Computed values

1. 6H-SiC(0001) contacted by palladium: r2SCAN with HSE06 band edges (remark: this method failed its lab check) n-type Schottky barrier 1.50 eV, p-type Schottky barrier 1.41 eV [lab value: Pd on SiC (6H): Schottky barrier for electrons = 1.58 eV ((000-1) face, 300 K, n-type, C face, C-V)]
2. Cs$_{2}$TeF$_{7}$ (space group C2/c): r2SCAN shifted to the HSE06 gap calculated optical absorption onset relative to E$_{g}$ 0.12 eV, direct-transition absorption onset at α = 10 × 10⁴ cm⁻¹ 1.70 eV, linear absorption coefficient (direct transitions, 589 nm) 0.00 per μm, ideal solar cell efficiency η (thickness L = 0.5 μm, direct absorption) 2.8 %